DFT results

With HSE12s, we obtain for MoFePtNi (space group I-4m2) a magnetic moment of 3.74 μB/formula unit.
With DFT (r2SCAN), we obtain for BaTi(PO4)2 (space group C2/m, monoclinic) a magnetic moment of 0.00 μB/formula unit.
With r²SCAN+rVV10, we obtain for FeRh2O4(OH) (space group Imm2, orthorhombic) a magnetic moment of 0.00 μB/formula unit.
With DFT (r2SCAN), we obtain for Bi2CoFeO6 (bismuth cobalt iron oxide) (space group R3, rhombohedral) a magnetic moment of 0.00 μB/formula unit.
With hybrid DFT (HSE06), we obtain for SrCuMnSe3 (space group P21/m) a magnetic moment of 4.00 μB/formula unit.
Calculations on CaPbMnBr6 (calcium lead manganese bromide) (space group P-31c, trigonal) with r²SCAN+U+rVV10 yield a magnetic moment of 0.00 μB/formula unit.
With DFT (r2SCAN), we obtain for Hf2ZrNbMoC5 (space group P6_3mc, hexagonal) a magnetic moment of 0.00 μB/formula unit.
Calculations on Sb4O4(SO4)(OH)2 (space group Pca21) with r²SCAN+rVV10 yield a magnetic moment of 0.00 μB/formula unit.
With DFT (r2SCAN), we obtain for intermetallic Y5AuIn4 (space group P4/mmm, tetragonal) a magnetic moment of 0.09 μB/formula unit.
Calculations on GdCuSi (gadolinium copper silicide) (space group P6_3/mmc, hexagonal) with DFT (r2SCAN) yield a magnetic moment of 7.2 μB/formula unit.
Calculations on intermetallic LuBeSn (space group P6_3/mmc, hexagonal) with DFT (r2SCAN) yield a magnetic moment of 0.00 μB/formula unit.
With DFT (r2SCAN), we obtain for NiCu2Al5 (space group R3m) a magnetic moment of 0.00 μB/formula unit.
Calculations on Ru3PtNi2 (space group P3m1) with DFT (r2SCAN) (remark: another spin order may be lower) yield a magnetic moment of 1.64 μB/formula unit.
With DFT (r2SCAN), we obtain for anti-NiAs-type rhodium monoboride a magnetic moment of 0.00 μB/formula unit.
Calculations on intermetallic LuPt2In (space group P6_3/mmc, hexagonal) with DFT (r2SCAN) yield a magnetic moment of 0.00 μB/formula unit.
With r²SCAN+rVV10, we obtain for Ca2Tl3InN (calcium thallium indium nitride) (space group P3m1, trigonal) a magnetic moment of 0.00 μB/formula unit.